Calculated properties

With DFT (LDA), we obtain for cubic MgZn3Te4 in P-43m, #215 ((110) plane strained biaxially by +1.5%) a strain energy per atom of 3.337 meV per atom and a mean in-plane stress σ_∥ (positive = tensile) of 1.210 GPa.

Calculations on CaGa4O7 in C2/c with DFT (r2SCAN) yield a ρ of 4.41 g/cm3, an E_compound − E_competing phases of -2 meV per atom and a cohesion energy of 5.08 eV atom⁻¹.